hexagonal YRu3AlSn (P6_3/mmc) by PBEsol+DMFT → largest local d moment surviving at long times in the paramagnet 0.276 μB, largest instantaneous d-shell magnetic moment 1.516 μB, quasiparticle mass renormalization 1.331
rhombohedral SrGe(BO3)2 (R-3) by a photodiode's simulation (drift-diffusion, with HSE06's gap and AMSET on r²SCAN's bands) → product of 3 dB bandwidth and QE 0.00 GHz, quantum efficiency at a wavelength of 248 nm 0.00 %
triclinic BaCu2SnSe3S (P1) by r²SCAN+rVV10 → elastic stiffness constant C44 17.1 GPa, elastic stiffness constant C55 18.8 GPa, elastic stiffness constant C66 18.9 GPa, elastic stiffness constant C14 1.5 GPa, elastic stiffness constant C15 4.7 GPa, elastic stiffness constant C16 7.5 GPa
rhombohedral BaTiO3, Cu replacing Ti (CuTi), 1 out of 9 by r2SCAN meta-GGA → total magnetic moment per cell 3 μB, maximum site-projected spin moment 0.987 μB